First-principles data

* Bi3GdO4Br4 (#99): r2SCAN+rVV10 energy of formation -1.8 eV per atom
* ZnCaSr2 (#99): DFT (PBEsol) energy of formation -0.1 eV per atom
* VHfN2 (#141): SOGGA (remark: not the ground state) energy of formation -1.5 eV per atom
* Ir3PdSi4 (Pm): r2SCAN meta-GGA energy of formation -0.7 eV per atom
* ZnNa2SiTe4 (#82): r2SCAN meta-GGA energy of formation -0.6 eV per atom
* Ir3Ca2O8 (#166): r2SCAN meta-GGA energy of formation -1.6 eV per atom
* Fe4VTa3P4 (#6): AM05 (remark: doubtful: it includes the strain energy of another functional's geometry) energy of formation -1.0 eV per atom
* Nb2TeSe8 (#97): r2SCAN+rVV10 energy of formation -0.6 eV per atom